When CaY2Se3 [P-3m1] is calculated with r²SCAN, the Ca-site V$_{zz}$ is -0.07 ×10²¹ V/m², the calcium electric field gradient (EFG) asymmetry parameter is 0.00, the magnitude of C$_{Q}$(Ca) is 0.070 MHz, the highest Ca NQR frequency is 0.015 MHz, the Y-site V$_{zz}$ is 0.06 ×10²¹ V/m² and the yttrium electric field gradient (EFG) asymmetry parameter is 0.00.
We ran r²SCAN on hafnium copper germanide (HfCuGe) [Pnma, no. 62] and found that its formation enthalpy is -0.55 eV atom⁻¹.
We ran r²SCAN on rhodium titanium telluride (RhTi$_{2}$Te$_{4}$) [C2/m, no. 12] and found that its volume dependence of the magnetic moment, ∂ln m/∂ln V is 3.70 and its hydrostatic bulk modulus is 65.1 GPa.
When uranium cobalt silicide (UCo$_{2}$Si$_{2}$) [I4/mmm, no. 139] is calculated with r²SCAN, the absorptive part of the interband relative permittivity at 0.5 eV is 32, the absorptive part of the interband relative permittivity at 0.75 eV is 23, the absorptive part of the interband relative permittivity at 1 eV is 20, the absorptive part of the interband relative permittivity at 1.25 eV is 26, the absorptive part of the interband relative permittivity at 1.5 eV is 21 and the absorptive part of the interband relative permittivity at 2 eV is 17.
When Sr$_{2}$PtGa intermetallic [R3m, no. 160] is calculated with r2SCAN+rVV10, the area-normalized exfoliation energy is 40.2 meV/Å^2, the exfoliation energy is 167 meV/atom, the Fermi-level DOS of the isolated layer is 1.00 per eV per atom, the work function W of the 2D sheet is 2.83 eV and the layer thickness z$_{max}$ − z$_{min}$ from atomic coordinates is 3.85 Å.
When TiSe3 [P21/m] is calculated with PBEsol+DMFT, the largest persistent d-electron local moment in the paramagnet is 0.008 μ_B and the largest unscreened (instantaneous) d-shell local moment is 1.508 μ_B.
We ran r²SCAN on sodium manganese tantalum selenide (Na$_{3}$Mn$_{2}$TaSe$_{6}$) [C2/m, no. 12] and found that its magnitude of C$_{Q}$(Ta) is 102 MHz and its highest Ta NQR frequency is 21.6 MHz.
We ran r²SCAN on mercury(II) fluoride (HgF$_{2}$) [Fm-3m, no. 225] and found that its conduction-band density-of-states effective mass is 0.32 m_e, its N$_{C}$ (300 K) is 4.5e+18 per cm³, its effective mass (holes) is 3.9 m_e, its hole density-of-states effective mass is 10 m_e, its N$_{V}$ (300 K) is 8.4e+20 per cm³ and its energy spacing of the two uppermost valence bands is 0.00 eV.
We ran r2SCAN with HSE06 band edges on Tm on Al's site in BeAl2SiN4 [I-42m] and found that its spectral width of the emission at room temperature (e⁻ capture, initial q = +1) is 0.61 eV.
We ran HSE on Ag$_{8}$SbP$_{2}$ [C2/m, no. 12] and found that its formation enthalpy is 0.09 eV atom⁻¹.
When iron vanadium sulfide (Fe$_{2}$VS$_{3}$) [P2$_{1}$/m, no. 11] is calculated with r2SCAN+rVV10 shifted to the HSE06 gap, the calculated energy difference ΔE (absorption onset minus band gap) is 0.02 eV, the direct-transition absorption onset at α = 10 × 10⁴ cm⁻¹ is 1.17 eV, the optical absorption coefficient for vertical transitions at a wavelength of 589 nm is 34 per μm and the maximum theoretical PV efficiency for a 0.5-micrometer-thick absorber (direct absorption only) is 28.6 %.
We ran r²SCAN on InP$_{4}$N$_{7}$ [Pmn2$_{1}$, no. 31] and found that its Bader partial charge averaged over In sites is 0.83 e, its Bader partial charge averaged over P sites is 3.63 e and its Bader partial charge averaged over N sites is -2.19 e.
We ran HSE06 with spin-orbit coupling where it matters, averaged at 300 K, over all directions on strontium thioaluminate (SrAl$_{2}$S$_{4}$) [Cccm, no. 66] and found that its avg. m$_{h}$* at the HSE06 level is 1.07 m_e.
When a-BSiAlON (15.4 at.% B, 12.9 at.% Si, 12.1 at.% Al, 44.7 at.% O and 14.9 at.% N) is calculated with r2SCAN+rVV10 (remark: a learned potential made the glass), the material density is 2.468 g/cc, the elastic modulus (E) is 96.7 GPa, the cation coordination number (mean) is 3.67, the average bond length d$_{avg}$ is 1.631 Å and the ΔE$_{f}$ is -2.36 eV atom⁻¹.
When LiHF [C2/m, no. 12] is calculated with PBEsol+D4, the formation enthalpy is -1.95 eV atom⁻¹.
We ran r2SCAN+U on MnAmSbO$_{6}$ [P-31c, no. 163] and found that its N$_{V}$ (300 K) is 4.6e+20 per cm³, its ΔE to next VB (same spin) is 0.01 eV and its ΔE to VB top of opposite spin is 2.24 eV.